Simulation summary

LaO3Y (Ibca) | HSE06 hybrid DFT | complexity factor of the electrons in HSE06: 1 | electron mass in HSE06, in the lightest direction: 0.57 mₑ | electron mass in HSE06, in the heaviest direction: 0.59 mₑ | least vertical distance from the electrons' band to the next, near its edge, in HSE06: 0.36 eV | assured complexity factor of the electrons in HSE06: 1 | assured density-of-states mass of the electrons in HSE06: 0.56 mₑ